Simulation summary

1. W2Co3P (P63/mmc): DFT-r2SCAN (remark: metallic, and in good metals electrons carry most of the heat) K/G 1.77, longitudinal sound velocity v_L 6.41 km/s, transverse wave speed c_T 3.64 km/s, average elastic wave velocity v_m 4.04 km/s, T_Debye 532 K, κ_min 1.5 W/m-K
2. Pt2FeAl (Pmmn): DFT-r2SCAN minimum platinum–aluminum bond distance d_min 2.66 Å, minimum platinum–iron bond distance d_min 2.66 Å
3. In2O3-ZnO-Ga2O3 glass (36.2 mol% In2O3 and 17.7 mol% Ga2O3, balance ZnO): r2SCAN+rVV10 (remark: a learned potential made the glass; this method failed its lab check; its conductivities tend to be low) AF thermal conductivity at 300 K 0.781 W/m-K, 300 K thermal diffusivity 0.303 mm²/s
4. KAg(SO4)2 (P-1): DFT-r2SCAN electric field gradient V_zz at S -3.95 ×10²¹ V/m², asymmetry parameter η of the S EFG tensor 0.80, absolute value of the nuclear quadrupole coupling constant of sulfur 6.63 MHz, highest-frequency S NQR line 3.66 MHz
5. C10H14CuIS2 (C2/m), free holes: HSE06 with spin–orbit coupling (remark: The holes are so heavy that they may hop rather than move in bands, which the calculation assumes) thermoelectric power (TEP) at 600 K with doping of 1e+18 per cubic centimetre 708 μV K⁻¹, thermoelectric power (TEP) at 600 K with doping of 1e+19 per cubic centimetre 509 μV K⁻¹, thermoelectric power (TEP) at 600 K with doping of 1e+20 per cubic centimetre 308 μV K⁻¹, thermoelectric power (TEP) at 600 K with doping of 1e+21 per cubic centimetre 86 μV K⁻¹
6. K3Na8Fe(NO3)2(SO4)6·6H2O (R-3): r2SCAN+U+rVV10 sliding energy barrier 68.13 meV/Å², interlayer slip barrier (harder-to-shear interface if there are two) 68.13 meV/Å²
7. Co4NiPt3 (Immm): DFT-r2SCAN Fermi-level DOS including spin-orbit effects 0.75 per eV per atom, cohesive energy including spin-orbit coupling 4.92 eV per atom
8. Ti3InB (Pm-3m): DFT-r2SCAN unscreened free-carrier plasma energy ħω_p 1.51 eV, first (lowest) plasmon energy 9.43 eV, opaque-surface solar absorptance α_sol 49 %, visible transmittance T_vis at a film thickness of 10 nm 14 %, average interband contribution to Im(ε) in the 800–2500 nm range 17
9. Au5In4Ge (P1): DFT-r2SCAN Au 5d orbital occupancy per atom 9.6, Au 5d-band center vs. E_F (occupied states) -4.89 eV, In 5s orbital occupancy per atom 1.4, In 5s-band center vs. E_F (occupied states) -5.19 eV, In 5p orbital occupancy per atom 1.9, In 5p-band center vs. E_F (occupied states) -3.86 eV
10. Ga2(TeO3)3·3H2O (R3c): DFT-r2SCAN C11 87.0 GPa, C12 38.6 GPa, C13 26.2 GPa, C33 92.5 GPa, C44 30.6 GPa, C14 -6.2 GPa
11. Rb2Au(HF2)F4 (I4/mmm): DFT-r2SCAN m*_h,∥c 0.45 m₀
12. Ba2Sr3Ga5Sn (P-6m2): DFT-r2SCAN Ba 5p orbital occupancy per atom 5.9, Ba 5p-band center vs. E_F (occupied states) -14.32 eV, Ga 4s orbital occupancy per atom 1.2, Ga 4s-band center vs. E_F (occupied states) -5.96 eV, Ga 4p orbital occupancy per atom 2.6, Ga 4p-band center vs. E_F (occupied states) -2.44 eV
13. Ba3CrTa2O9 (C2/m): r2SCAN+U conduction-band effective mass along the bc-plane normal 1.0 m₀, electron effective mass m_e* along the b direction 1.5 m₀, electron effective mass along c 4.0 m₀
14. GaHf2Te4 (C2/m): r2SCAN+rVV10 C46 -4.7 GPa
15. Li2O (Fm-3m), (111) surface, ending in Li over O: DFT-r2SCAN outward relaxation of surface Li atoms relative to the slab center -0.03 Å
16. Ba7In2P2 (Cmmm): DFT-r2SCAN volume magnetization μ_0M 0.070 T, DOS spin polarization at E_F 48 %